Calculated properties

r2SCAN with spin–orbit coupling gives monoclinic PdGeSeS$_{2}$ (C2/m) (remark: The undoped crystal's own electrons and holes change the coefficient by 10 μV/K or more up to 10¹⁸ per cm³ at 900 K, and the second set's often at heavier doping and lower temperature too. Those values hang on the gap, and on giving electrons and holes the same relaxation time. r2SCAN usually makes a gap too narrow) an intrinsic thermopower along the most conductive direction at 600 K of -798 μV/K, an intrinsic thermopower along the most conductive direction at 900 K of -612 μV/K, an intrinsic thermopower along the second most conductive direction at 600 K of -638 μV/K and an intrinsic thermopower along the second most conductive direction at 900 K of -524 μV/K.
r2SCAN with spin–orbit coupling gives tetragonal BeGeSb$_{2}$ (I$\bar{4}$2d) (remark: The undoped crystal's own electrons and holes change the coefficient by 10 μV/K or more up to 10¹⁹ per cm³ at 300 K, up to 10¹⁹ at 600 K and up to 10²⁰ at 900 K, and the second set's often at heavier doping and lower temperature too. Those values hang on the gap, and on giving electrons and holes the same relaxation time. r2SCAN usually makes a gap too narrow. HSE06 gives these bands a gap of 0.36 eV) a thermopower S (undoped, T = 300 K) of 22 μV/K, a thermopower S (undoped, T = 600 K) of 25 μV/K and a thermopower S (undoped, T = 900 K) of 23 μV/K.